Simulation summary

Sr2AlSbO6 [#87] by HSE06 => unit cell volume 233.6 Å³, number of formula units Z 2, volume per atom 11.68 Å³
InSbPAs [Pmm2] by PET-OMAD-S (machine-learned potential) => volume of the conventional unit cell (Z = 1) 88.95 Å³
LuAu2Si2 [I4/mmm] by LDA => cell volume V 174.1 Å³, number of formula units Z 2, volume per atom 17.41 Å³
Cu2ZrS3 [#8] by PBEsol => cell volume 206.0 Å³, number of atoms in the cell 12, volume per atom 17.17 Å³
WCuNi6 [P4/mmm] by HSE06 => unit cell volume 89.27 Å³, number of formula units Z 1
La2MnCrO6 [#12] by r2SCAN => volume of the conventional unit cell (20 atoms) 238.8 Å³
Cs2CdTe4 [#122] by r2SCAN+rVV10 => unit cell volume 1273 Å³, number of atoms in the cell 28
LiZrRhSn [#216] by PET-OMAD-S (machine-learned potential) => conventional cell volume 262.4 Å³, number of atoms in the cell 16
MgLa2TiO6 [#14] by SevenNet-0 (machine-learned potential) => unit cell volume (20 atoms) 250.3 Å³
TiPtNi2Si8 [#65] by PBEsol => unit cell volume (24 atoms) 348.0 Å³
SrSiO3 [#19] by r2SCAN => cell volume V (Z = 4) 284.2 Å³, volume per atom 14.21 Å³
WReS4 [#11] by rev-vdW-DF2 => unit cell volume (12 atoms) 219.7 Å³, volume per atom 18.31 Å³